Within r2SCAN, ScSbO4 in Cmmm (-1.6% uniaxial strain along [010]) (remark: without LO-TO splitting) is found to have a highest optical phonon frequency at Γ of 787 cm^-1. SrY2O4 in Fd-3m was studied in r2SCAN, where its directionally averaged hole effective mass (harmonic mean) equals 1.536 m_e and its max. Γ phonon freq. (computed cell) equals 563.1 cm^-1. Within r2SCAN+rVV10, Na₃Bi₂NpSe₆ in C2/m, monoclinic is found to have a hole effective mass at 9° from the c* axis of 14 m_e and an effective hole mass parallel to b of 18 m_e. LuYO₃ in Pnma, orthorhombic was studied in r2SCAN, where its average QTAIM charge of Lu equals 2.16 e, its average QTAIM charge of Y equals 2.21 e and its average QTAIM charge of O equals -1.46 e. Within r2SCAN+rVV10, Ca4Y3ScTe8 in R-3m is found to have an electric field gradient (EFG) Vzz at yttrium nuclei of -0.48 ×10²¹ V/m², a (Vxx − Vyy)/Vzz at the Y site of 0.41, an electric field gradient (EFG) Vzz at scandium nuclei of -0.39 ×10²¹ V/m², a (Vxx − Vyy)/Vzz at the Sc site of 0.00, a magnitude of the Sc quadrupole coupling constant of 2.05 MHz and a highest ν_NQR(Sc) of 0.440 MHz. La₁₈Ni₁₂O₄₁ in Cm, monoclinic was studied in r2SCAN, where its largest local moment equals 1.50 Bohr magnetons, its μ0M equals 0.00 T and its E(lowest non-FM order) − E(FM) equals -52 meV per magnetic atom. Within HSE06, Ba₄In₂Te₂Se₅ in P4/mbm, tetragonal is found to have a calculated band gap Eg of 2.71 eV. Within r2SCAN with HSE06 band edges, a La vacancy defect in perovskite LaTmO₃ is found to have a ZPL position for electron capture by a center of charge -2 of 4.92 eV, a Franck–Condon shift for electron capture at charge -2 of 1.20 eV, a mean phonon energy Eph for capture of an electron by the -2 charge state of 42 meV, a lower bound to the Huang-Rhys S factor for electron capture at a centre in charge state -2 of 28.5, a classical barrier height Eb for radiationless electron capture at defect charge -2 of 2.87 eV and an emission maximum assuming radiative electron capture by a center of charge -2 of 3.71 eV. The Mössbauer signal from 99Ru nuclei in MgRu₄Sn₃ in I4/mmm, tetragonal was studied in r2SCAN, where its isomeric shift of ruthenium referred to Ru metal equals -0.72 mm/s, its signed quadrupole coupling constant (QCC) of Ru equals 0.14 mm/s, its electric field gradient (EFG) Vzz at ruthenium nuclei equals 1.76 ×10²¹ V/m² and its (Vxx − Vyy)/Vzz at the Ru site equals 0.64. CeGdO₂Br₂ in P4mm, tetragonal was studied in r2SCAN+rVV10, where its E_hull equals 12 meV/atom, its cohesive energy equals 6.09 eV/atom and its crystallographic density Dx equals 6.63 g/cm3. Within r2SCAN+rVV10, C₂H₄Cl₂ in Pnma, orthorhombic is found to have a mh* (∥ a) of 2.6 m_e, an effective hole mass parallel to b of 4.1 m_e and a hole effective mass along c of 11 m_e. H at an interstitial site in Cu₂AlBSe₄ in I4̄, tetragonal (in the growth that favours it most) was studied in r2SCAN with HSE06 band edges, where its formation energy in the +1 charge state with the Fermi level at the valence band maximum equals 1.23 eV, its formation energy in the 0 charge state with the Fermi level at the valence band maximum equals 2.00 eV and its formation energy in the -1 charge state with the Fermi level at the valence band maximum equals 2.47 eV. Within derived from AMSET without the carriers' screening of phonons (r2SCAN's bands fitted to HSE06's, with spin-orbit coupling), and from the phonons' Boltzmann equation (r2SCAN+rVV10), chalcopyrite ZnSiAs₂ is found to have a peak n-type ZT at 900 K with the lattice thermal conductivity scaled from 300 K of 0.668. Nb₄Ru₅Ag in C2/m, monoclinic was studied in PET-MAD-S 1.6 (machine-learned potential), where its mean atomic volume equals 15.8 Å3/atom. Ba2Sr2HfTiS8 in Amm2 was studied in PBEsol, where its formation energy equals -1.88 eV/atom. Within r2SCAN+rVV10, orthorhombic hafnium monosilicide (210) deposited on cubic aluminum(100) is found to have an interfacial work of separation of 2.21 J/m2, a d_min (film–substrate) of 2.42 angstrom and a ΔΦ (HfSi relative to Al) of -0.175 eV.